First-principles data

formula; symmetry; system; functional; result
double perovskite Sr2YIrO6; P21/c, no. 14; -; r²SCAN; "electron occupation of the 4d subshell per yttrium atom 1.4; DOS-weighted average of E − EF over occupied Y 4d states -4.02 eV; electron occupation of the 5d subshell per iridium atom 6.3; DOS-weighted average of E − EF over occupied Ir 5d states -4.69 eV; electron occupation of the 2p subshell per oxygen atom 5.0; DOS-weighted average of E − EF over occupied O 2p states -3.63 eV"
Mo0.25W0.75Te2 on MoSTe; -; -; HSE06 with r²SCAN's spin-orbit shift; "calculated Eg(bottom layer) 1.49 eV; calculated Eg(top layer) 1.22 eV"
Sc6Ru5Pt; Cmmm; -; r²SCAN; atomic volume 16.4 A^3/atom
Li6Pd5As; P2/m, no. 10; (121) face; r²SCAN; E_surf 1.01 J m-2